Calculated properties

## MgNi2O4 (space group I41/amd)
G₀W₀@HSE06 results
least direct gap within one spin by G0W0 from HSE06: 2.58 eV
splitting of the conduction edge between the spins by G0W0 from HSE06: 0.62 eV
band gap by G0W0 from HSE06: 2.21 eV
splitting of the valence edge between the spins by G0W0 from HSE06: 0.87 eV